First-principles data

With DFT (r2SCAN), we obtain for Ba3Zn8 (Immm) an energy above hull of 43 meV/atom, a cohesive energy of 1.82 eV/atom, a states at Fermi level of 0.69 per eV per atom, an unenhanced Sommerfeld coefficient of 17.9 mJ/(mol K²) and a density of 5.57 g/cm³.
With DFT (r2SCAN), we obtain for NbMnFeAl (No. 216) an energy above hull of 41 meV/atom, a cohesive energy of 4.68 eV/atom, a states at Fermi level of 0.28 per eV per atom, an unenhanced Sommerfeld coefficient of 2.68 mJ/(mol K²) and a density of 6.60 g/cm³.
Calculations on HfRu6Ga5 (No. 65) with DFT (r2SCAN) yield an energy above hull of 0.0 meV/atom, a cohesive energy of 5.32 eV/atom, a states at Fermi level of 0.78 per eV per atom, an unenhanced Sommerfeld coefficient of 22.0 mJ/(mol K²), a density of 11.18 g/cm³ and a formation energy with spin-orbit coupling of -0.463 eV/atom.
With DFT (r2SCAN), we obtain for CoAlSi (No. 216) an energy above hull of 106 meV/atom, a cohesive energy of 4.65 eV/atom, a states at Fermi level of 0.62 per eV per atom, an unenhanced Sommerfeld coefficient of 4.41 mJ/(mol K²) and a density of 4.67 g/cm³.